formula; symmetry; functional; result
Ca₂Mg(BO₃)₂; C2/m; r2SCAN; "zz component of the Ca electric-field-gradient tensor in its principal axis system 0.81 ×10²¹ V/m²; calcium electric field gradient (EFG) asymmetry parameter 0.76; Ca NQCC (absolute value) 0.796 MHz; highest pure quadrupole resonance frequency of calcium 0.160 MHz; zz component of the Mg electric-field-gradient tensor in its principal axis system -0.88 ×10²¹ V/m²; magnesium electric field gradient (EFG) asymmetry parameter 0.59"
Zr₂WAl₃; R3̄m; r2SCAN; "zz component of the Al electric-field-gradient tensor in its principal axis system -3.30 ×10²¹ V/m²; aluminum electric field gradient (EFG) asymmetry parameter 0.01; Al NQCC (absolute value) 11.7 MHz; highest pure quadrupole resonance frequency of aluminum 3.51 MHz"
PbLuCuSeS2; Cmcm; r2SCAN; "zz component of the S electric-field-gradient tensor in its principal axis system 2.69 ×10²¹ V/m²; sulfur electric field gradient (EFG) asymmetry parameter 0.14; S NQCC (absolute value) 4.51 MHz; highest pure quadrupole resonance frequency of sulfur 2.26 MHz"
Mg3Ir3CuGa2; P-62m; r2SCAN; "zz component of the Mg electric-field-gradient tensor in its principal axis system 0.37 ×10²¹ V/m²; magnesium electric field gradient (EFG) asymmetry parameter 0.84; Mg NQCC (absolute value) 1.76 MHz; highest pure quadrupole resonance frequency of magnesium 0.477 MHz; zz component of the Cu electric-field-gradient tensor in its principal axis system 6.55 ×10²¹ V/m²; copper electric field gradient (EFG) asymmetry parameter 0.00"